First-principles data

Formula & Symmetry & Theory & Remark & Result \\
\hline
film of largely disordered BeIr on a-Al₂O₃, with 2 interfacial O atoms per nm² & - & DFT-r2SCAN & a learned potential made the glass; this method failed its lab check & effective work function 4.538 eV \\
rock-salt ScSb & Fm3̄m & HSE06 with spin–orbit coupling & - & undoped Seebeck coefficient with scattering by density of states (300 K) -1 μV/K; undoped Seebeck coefficient with scattering by density of states (600 K) -2 μV/K; undoped Seebeck coefficient with scattering by density of states (900 K) -3 μV/K \\
C14H9Cu2N5S2 & P21 & r²SCAN+rVV10 & - & elastic constant (C46) 1.7 GPa \\
BaAuGa₂Sn & Imm2 & DFT-r2SCAN & - & field gradient Vzz (Ba) 5.61 ×10²¹ V/m²; field gradient's asymmetry (Ba) 0.27; quadrupole coupling size (Ba) 32.0 MHz; highest NQR line (Ba) 16.2 MHz; field gradient Vzz (Sn) -12.2 ×10²¹ V/m²; field gradient's asymmetry (Sn) 0.20 \\
Li2AgPb & F-43m & DFT-r2SCAN & - & plasma energy 6.4 eV; root mean square Fermi speed 1.06 ×10⁶ m/s; states of both spins at Fermi level 0.26 per eV per atom; electron phonon coupling lambda 0.47; transport electron phonon coupling 0.44; phonon energy below which half of the transport coupling lies 8.3 meV \\
Ba₂NdSbO₆ & R3̄ & DFT-r2SCAN & - & electrons per atom (filled shells, Ba 5p) 5.9; band centre from the valence band top (filled shells, Ba 5p) -10.68 eV; electrons per atom (filled shells, Nd 5d) 1.4; band centre from the valence band top (filled shells, Nd 5d) -2.25 eV; electrons per atom (filled shells, Sb 5s) 0.7; band centre from the valence band top (filled shells, Sb 5s) -6.95 eV \\
Na₂Cu₂MnTe₄ & C2/m & DFT-r2SCAN & - & electrons per atom (filled shells, Te 5p) 4.8; band centre from the Fermi level (filled shells, Te 5p) -2.65 eV \\
C₁₅H₁₄BrNO₄ & P1 & r²SCAN+rVV10 & - & hole mass (at 7° from [10−1]) 4.7 m_e; hole mass (at 24° from [101]) 9.0 m_e; hole mass (at 12° from the normal to the ac plane) 12 m_e \\